crystal  symmetry  method  remark  result
CaSrRu2O6  Imm2  PBEsol  -  unit cell volume 232.4 Å³; number of formula units Z 2; volume per atom 11.62 Å³
β-tungsten disilicide  -  PET-MAD-S 1.6 (machine-learned potential)  -  unit cell volume (9 atoms) 119.4 Å³; volume per atom 13.26 Å³
GeCSi6  Cm  r2SCAN  -  unit cell volume 282.4 Å³; number of formula units Z 2; volume per atom 17.65 Å³
Li4Mn2Ti3V3O16  P1  r2SCAN+U  -  unit cell volume (28 atoms) 293.7 Å³
MgZnTe2  R3m  MACE-MPA-0+D3(BJ) (machine-learned potential)  -  unit cell volume (hexagonal axes) 371.0 Å³; number of formula units Z 3
WSi2C3  Imm2  PBE  -  unit cell volume 136.8 Å³; number of formula units Z 2
BaTaO3  Pm-3m  PBEsol  -  unit cell volume (Z = 1) 67.41 Å³
B2NSb  Amm2  PBE+D3(BJ)  -  unit cell volume (8 atoms) 107.2 Å³; volume per atom 13.40 Å³
vacancy-ordered double perovskite cesium hafnium chloride  -  SevenNet-l3i5 (machine-learned potential)  -  unit cell volume 1241 Å³; number of formula units Z 4
SrScAgTe2Se  Cmc21  PBEsol  -  unit cell volume 639.5 Å³; number of atoms in the cell 24
Cd3Hg3TeS3Se2  Cm  r2SCAN  -  unit cell volume (24 atoms) 679.1 Å³
ZrSSe  P3m1  r2SCAN+D3(BJ)  -  unit cell volume (3 atoms) 72.30 Å³; volume per atom 24.10 Å³
potassium cobalt fluoride  P4/mmm  r2SCAN  -  unit cell volume (Z = 1) 65.61 Å³
Ca5Ir3S9O3  P-62m  PBEsol  -  unit cell volume (20 atoms) 389.7 Å³
WCrRh6  P4/mmm  r2SCAN  -  unit cell volume 110.8 Å³; number of formula units Z 1
tin monoxide  Pmn21  rev-vdW-DF2  -  unit cell volume 76.42 Å³; number of formula units Z 2
Cs3KV4N8  P-4m2  PBEsol  -  unit cell volume 281.4 Å³; number of formula units Z 1
CsAgSi2Cl6  Fm-3m  r2SCAN+rVV10  -  unit cell volume (Z = 4) 1005 Å³
Ga2AlP2As  I-4m2  GFN1-xTB (tight binding)  -  unit cell volume (Z = 2) 269.4 Å³; volume per atom 22.45 Å³
CoCuSi4  R-3m  PBEsol  -  unit cell volume (hexagonal axes, 18 atoms) 242.0 Å³; volume per atom 13.45 Å³
ordered Mg0.25Zn0.75Te0.75Se0.25  Amm2  r2SCAN  -  unit cell volume (16 atoms) 453.2 Å³; volume per atom 28.32 Å³
Pb2HfRuO6  Fm-3m  PBEsol  -  unit cell volume (40 atoms) 516.5 Å³
CuMgTeSe3  P21  r2SCAN  -  unit cell volume (Z = 2) 269.3 Å³; volume per atom 22.44 Å³
AgMgSbO4  I-4  HSE06  -  unit cell volume (Z = 2) 241.9 Å³
Cr3Co4Ge2  P-3m1  r2SCAN  doubtful  unit cell volume (Z = 1) 103.9 Å³
LaYO3  P-3m1  LDA  -  unit cell volume 142.0 Å³; number of atoms in the cell 10
ScInZr4N6  C2/m  r2SCAN  -  unit cell volume 290.0 Å³; number of formula units Z 2; volume per atom 12.08 Å³
Pd8TeSe  C2  r2SCAN  -  unit cell volume 321.6 Å³; number of formula units Z 2
hexagonal delafossite silver ferrite  -  r2SCAN+U  -  unit cell volume (8 atoms) 99.92 Å³
SiO2  Pna21  N12  -  unit cell volume 191.2 Å³; number of formula units Z 4
CoPt  Pm-3m  PBE  -  unit cell volume (Z = 1) 27.33 Å³
Ni2ZnSn2Pb2  Cm  HISS  -  unit cell volume 285.1 Å³; number of atoms in the cell 14